r2SCAN gives tetragonal BaAu$_6$Sn$_2$ (P4/mmm) a C$_{abs}$/V of a small sphere in water (400–700 nm) of 16 μm²/μm³ and a C$_{abs}$/V of a small sphere in water (700–1350 nm) of 5.0 μm²/μm³. r2SCAN gives orthorhombic SrCa$_5$Zn$_6$ (Cmmm) a C$_{abs}$/V of a small sphere in water (400–700 nm) of 33 μm²/μm³ and a C$_{abs}$/V of a small sphere in water (700–1350 nm) of 7.4 μm²/μm³. r2SCAN predicts that Y8NiSe3S4 (R-3m) has a C$_{abs}$/V of a small sphere in water (400–700 nm) of 28 μm²/μm³ and a C$_{abs}$/V of a small sphere in water (700–1350 nm) of 12 μm²/μm³. r2SCAN predicts that Y2PtAuGa4 (Amm2) has a C$_{abs}$/V of a small sphere in water (400–700 nm) of 13 μm²/μm³ and a C$_{abs}$/V of a small sphere in water (700–1350 nm) of 4.3 μm²/μm³. r2SCAN predicts that monoclinic Ba$_3$Sr$_2$Pt$_2$ (C2/m) has a C$_{abs}$/V of a small sphere in water (400–700 nm) of 34 μm²/μm³ and a C$_{abs}$/V of a small sphere in water (700–1350 nm) of 7.6 μm²/μm³. r2SCAN gives tetragonal Sr$_2$IrPd$_3$Sb$_4$ (P-4m2) a C$_{abs}$/V of a small sphere in water (400–700 nm) of 28 μm²/μm³ and a C$_{abs}$/V of a small sphere in water (700–1350 nm) of 6.2 μm²/μm³. r2SCAN predicts that monoclinic Rh$_3$Ir$_7$ (C2/m) has a C$_{abs}$/V of a small sphere in water (400–700 nm) of 6.5 μm²/μm³ and a C$_{abs}$/V of a small sphere in water (700–1350 nm) of 1.8 μm²/μm³. r2SCAN gives cubic PtInSb (F-43m) a C$_{abs}$/V of a small sphere in water (400–700 nm) of 11 μm²/μm³ and a C$_{abs}$/V of a small sphere in water (700–1350 nm) of 7.5 μm²/μm³.